Computed values

We ran rVV10 on CaTlTeI [R3m] and found that its conventional cell volume (hexagonal axes, Z = 3) is 455.1 Å³.